First-principles data

Crystal & Symmetry & Functional & Log moment slope with log volume & Hydrostatic bulk modulus [GPa] \\
\hline
Cu3GeO4 & Pmn21 & r²SCAN & 0.06 & 85.6 \\